PBEsol run on Au₄Ti₃ (I4/mmm) finished: volume per atom = 16.4 Å^3/atom
r²SCAN+U+rVV10 run on Br₈NaSn₂V (P2/m) finished: principal component of the electric field gradient at the vanadium site = -6.53 ×10²¹ V/m², V-site field-gradient asymmetry parameter = 0.51, modulus of the vanadium nuclear quadrupole coupling e²Qq/h = 8.21 MHz, highest nuclear quadrupole resonance frequency of vanadium = 1.71 MHz
HSE06 run on CaRb₂Se₄Zr (P2/m) finished: computed minimum direct band gap = 1.55 eV, computed band gap in the presence of spin-orbit coupling = 1.49 eV
PBEsol run on LaMoN₃ (R3c) finished: bulk modulus K = 169 GPa